DFT (r2SCAN) gives CaZnSi$_2$O$_6$ clinopyroxene a heat capacity C$_v$ at 50 K of 19 J/(mol K), a heat capacity C$_v$ at 100 K of 64 J/(mol K), a heat capacity C$_v$ at 200 K of 131 J/(mol K), a heat capacity C$_v$ at 298 K of 169 J/(mol K), a heat capacity C$_v$ at 600 K of 220 J/(mol K) and a heat capacity C$_v$ at 1000 K of 237 J/(mol K).